Calculated properties

HSE06 hybrid DFT gives YTeF in P4/nmm a theoretical smallest direct gap of 1.70 eV, a theoretical band gap including spin-orbit coupling of 1.41 eV and a theoretical lowest direct energy gap with spin–orbit effects of 1.41 eV. r2SCAN+rVV10 gives C8H6BrIN2O3 in P-1 a theoretical smallest direct gap of 2.03 eV and a theoretical band gap including spin-orbit coupling of 2.01 eV. r2SCAN meta-GGA gives NaBS2O8 in P2/c a theoretical smallest direct gap of 7.02 eV. HSE06 hybrid DFT gives NaTi4O8 in P-1 a theoretical smallest direct gap of 1.06 eV. HSE06 hybrid DFT predicts that Pr5C2Br9 in P21/c (remark: 4f levels left out) has a theoretical smallest direct gap of 2.14 eV. HSE06 hybrid DFT gives CsCdAuTe2 in Cmme a theoretical smallest direct gap of 2.73 eV, a theoretical band gap including spin-orbit coupling of 2.36 eV and a theoretical lowest direct energy gap with spin–orbit effects of 2.55 eV. HSE06 hybrid DFT gives SrCuH3 in Cmc21 a theoretical smallest direct gap of 2.01 eV and a theoretical band gap including spin-orbit coupling of 2.01 eV. HSE06 hybrid DFT predicts that Cd(SH)Cl in P63mc has a theoretical smallest direct gap of 3.67 eV and a theoretical band gap including spin-orbit coupling of 3.65 eV.